Simulation summary

| formula | space group | theory | unit cell volume [Å³] | number of atoms in the cell |
|---|---|---|---|---|
| Ag$_{2}$In | P6$_{3}$/mmc | PBEsol | 110.2 | 6 |